Calculated properties

Within r2SCAN, Na2CaRhSi (P4/nmm) is found to have a magnetic moment per formula unit of 0.00 μB.
PtCuBe4 (R3m) was studied in r2SCAN, where its magnetic moment per formula unit equals 0.00 μB.
Co4Cu7Si (P-43m) was studied in rev-vdW-DF2 (remark: another spin order may be lower), where its magnetic moment per formula unit equals 3.97 μB.
Sc5Mg4Cu (P4/mmm) was studied in r2SCAN, where its magnetic moment per formula unit equals 1.19 μB.
Nb16V15TeO80 (Cm) was studied in r2SCAN, where its magnetic moment per formula unit equals 0.00 μB.
Within HSE06+D3, hexagonal Laves phase LaOs2 is found to have a magnetic moment per formula unit of 0.32 μB.
Sr2Ni7F18 (P-1) was studied in r2SCAN (remark: another spin order may be lower), where its magnetic moment per formula unit equals 2.00 μB.
Within PBE, Li4LaAl8 (I4/mmm) is found to have a magnetic moment per formula unit of 0.00 μB.
Within r²SCAN+rVV10, Nb2MoTe4 (Cm) (remark: the magnetic order is undecided) is found to have a magnetic moment per formula unit of 0.15 μB.
Within r2SCAN, FeCoOsGe (F-43m) is found to have a magnetic moment per formula unit of 5.0 μB.
Mg3MoPt12 (P4/mmm) was studied in r2SCAN, where its magnetic moment per formula unit equals 0.00 μB.
Within r2SCAN, ZrNiSiTe (P4/nmm) is found to have a magnetic moment per formula unit of 0.00 μB.
Within r2SCAN, LiTlO2 (I41/amd) is found to have a magnetic moment per formula unit of 0.00 μB.
TiCo3Al2 (P4/mmm) was studied in r2SCAN (remark: another spin order may be lower), where its magnetic moment per formula unit equals 1.33 μB.
Within r2SCAN, Ca3Ga2N4 (C2/c) is found to have a magnetic moment per formula unit of 0.00 μB.
Within r2SCAN, MnNi2Ga (P4/mmm) (remark: not the ground state) is found to have a magnetic moment per formula unit of 0.00 μB.
Ti4Zn5Ga2 (P2/m) was studied in r2SCAN, where its magnetic moment per formula unit equals 1.00 μB.
CdSe (P3121) was studied in r²SCAN+rVV10, where its magnetic moment per formula unit equals 0.00 μB.
Mn2GeO4 (P212121) was studied in PBE+U, where its magnetic moment per formula unit equals 0.00 μB.
Within r²SCAN+rVV10, NaTlNpCl6 (P-31c) is found to have a magnetic moment per formula unit of 3.00 μB.
Within r²SCAN+rVV10, Sr8NiAg2 (C2/m) is found to have a magnetic moment per formula unit of 0.08 μB.
AgCuF3 (Pnma) was studied in r2SCAN (remark: doubtful: it relaxed to a cell whose proportions differ from the given one's by over 8%; other calculations of this phase find no net moment), where its magnetic moment per formula unit equals 1.0 μB.
Ti8NiIrCo2 (I4/mmm) was studied in r2SCAN (remark: another spin order may be lower), where its magnetic moment per formula unit equals 1.32 μB.
Within r2SCAN, La6ZnGe2 (Immm) is found to have a magnetic moment per formula unit of 0.00 μB.
Within PBE, W3Mo3Co7 (R3m) (remark: another spin order may be lower) is found to have a magnetic moment per formula unit of 1.31 μB.
MgZrN2 (R-3m) was studied in r²SCANh, where its magnetic moment per formula unit equals 0.00 μB.
Fe2Rh3Al (Cmmm) was studied in r2SCAN, where its magnetic moment per formula unit equals 8.73 μB.
PtFeCo3Ni3 (P4mm) was studied in PBE (remark: another spin order may be lower), where its magnetic moment per formula unit equals 10.06 μB.
MnO (P63/mmc) was studied in r²SCAN+U, where its magnetic moment per formula unit equals 0.00 μB.
Pb2MnI6 (P-31m) was studied in HSE06 (remark: other calculations of this phase find no net moment), where its magnetic moment per formula unit equals 5.00 μB.
Pd4FeNi4 (I4/mmm) was studied in EV93 (remark: another spin order may be lower), where its magnetic moment per formula unit equals 7.22 μB.
Within r2SCAN, α-ThSi2-type LaSi2 (I41/amd) is found to have a magnetic moment per formula unit of 0.00 μB.